orthorhombic NbTaW2Si2 (Fmm2) by MS-B86bl -> unit cell volume 363.9 Å³, number of atoms in the cell 24
Zr6PtSb2 (P-62m) by DFT-HSE06 -> unit cell volume (9 atoms) 196.0 Å³, volume per atom 21.78 Å³
monoclinic PbZnS2 (Cm) by DFT-PBEsol -> unit cell volume 193.9 Å³, number of atoms in the cell 8, volume per atom 24.24 Å³
hexagonal Sc2Hf3GaSb3 (P6_3/mcm) by r2SCAN+rVV10 -> unit cell volume (Z = 2) 368.5 Å³
AuGe2BO6 (P-1) by DFT-r2SCAN -> unit cell volume 669.0 Å³, number of formula units Z 6, volume per atom 11.15 Å³
YRh2Sn (I4/mmm) by DFT-r2SCAN -> unit cell volume 144.2 Å³, number of formula units Z 2
orthorhombic KVO3 (potassium vanadium trioxide) (Pbcm) by r2SCAN+U -> unit cell volume (20 atoms) 313.4 Å³
Ag4Cd2SnGeS8 (Pm) by DFT-r2SCAN -> unit cell volume 380.2 Å³, number of atoms in the cell 16, volume per atom 23.76 Å³
monoclinic SnPbHgO2Cl2 (Cm) by DFT-PBEsol -> unit cell volume (14 atoms) 296.9 Å³
orthorhombic CsMn4PSe3 (Amm2) by r2SCAN+rVV10 -> unit cell volume 512.5 Å³, number of atoms in the cell 18
Heusler AuCuZn2 (Fm-3m) by DFT-PBE -> unit cell volume 234.2 Å³, number of formula units Z 4
RbScO2 (R-3m) by DFT-HSE06 -> unit cell volume (hexagonal axes) 175.6 Å³, number of atoms in the cell 12
tetragonal Ti3Fe2In (P4/mmm) by DFT-r2SCAN -> unit cell volume 89.32 Å³, number of formula units Z 1
monoclinic Mn4CrSbO8 (C2) by PBE+U -> unit cell volume 350.8 Å³, number of formula units Z 2
monoclinic BeFe2O4 (beryllium ferrite) (C2) by r2SCAN+U -> unit cell volume (Z = 4) 305.5 Å³, volume per atom 10.91 Å³
Ti3Nb2Mn5 (Cm) by DFT-r2SCAN -> unit cell volume 1195 Å³, number of atoms in the cell 80, volume per atom 14.94 Å³
Mg5Zn14AlO(OH)20F19 (P1) by DFT-r2SCAN -> unit cell volume (80 atoms) 704.0 Å³, volume per atom 8.800 Å³
Cu8SiGe (P4/m) by DFT-HSE06 -> unit cell volume 122.7 Å³, number of atoms in the cell 10
cubic LaLu3Al4O12 (Im-3m) by DFT-r2SCAN -> unit cell volume (Z = 2) 401.5 Å³, volume per atom 10.04 Å³
trigonal WAlN2 (P3m1) by DFT-PBEsol -> unit cell volume (4 atoms) 44.04 Å³, volume per atom 11.01 Å³
monoclinic Fe4Pt3Pd2 (C2/m) by SevenNet-0 (machine-learned potential) -> unit cell volume (Z = 2) 251.4 Å³
hexagonal MoNi3 (P6_3/mmc) by SevenNet-l3i5 (machine-learned potential) -> unit cell volume 95.06 Å³, number of atoms in the cell 8
hexagonal Cu3Si (tricopper silicide) (P-6m2) by MACE-MPA-0 (machine-learned potential) -> unit cell volume 49.02 Å³, number of atoms in the cell 4, volume per atom 12.25 Å³
cubic ScMnCo2 (Fm-3m) by DFT-r2SCAN -> unit cell volume 211.8 Å³, number of formula units Z 4
tetragonal TaAu3 (P4/mmm) by DFT (LDA) -> unit cell volume (4 atoms) 66.88 Å³
cubic TaMn (Pm-3m) by PET-OMat-S (machine-learned potential) -> unit cell volume 28.70 Å³, number of formula units Z 1, volume per atom 14.35 Å³
Au2TiF6 (P-31m) by AM05 -> unit cell volume (Z = 1) 128.5 Å³
hexagonal ThPb (P-6m2) by DFT-r2SCAN -> unit cell volume 71.36 Å³, number of formula units Z 1, volume per atom 35.68 Å³
monoclinic Ba3Al2N4 (C2/c) by DFT-r2SCAN -> unit cell volume 629.3 Å³, number of atoms in the cell 36, volume per atom 17.48 Å³
orthorhombic CoNi2RhAl4 (Fmm2) by PET-OMat-S (machine-learned potential) -> unit cell volume 792.0 Å³, number of atoms in the cell 64
rhombohedral Zr2Cr3Ir (R-3m) by mBEEF -> unit cell volume (hexagonal axes, 18 atoms) 268.6 Å³
orthorhombic Hf3WC4 (Cmmm) by DFT-r2SCAN -> unit cell volume (Z = 2) 189.0 Å³, volume per atom 11.81 Å³